crystal	functional	remark	result
Pnma SrRuO3(010) on Pm-3m TbMg(100)	r²SCAN+rVV10	-	ideal work of separation 6.37 J m-2; smallest cross-interface atomic separation 2.32 Å; contact potential difference 1.76 eV
TiSi(210) (Pnma)/V3S(101) (I-42m) interface	r²SCAN+rVV10	-	ideal work of separation 3.06 J m-2; smallest cross-interface atomic separation 2.33 Å
PdTe2(0001) (P-3m1)/PbO(100) (Pbcm) interface	r²SCAN+rVV10	this method failed a lab check: work of separation	ideal work of separation 0.38 J m-2
P63/mmc Ti2AlC(0001) on R-3c NaNO3(11-20)	r²SCAN+rVV10	this method failed a lab check: work of separation	ideal work of separation 7.76 J m-2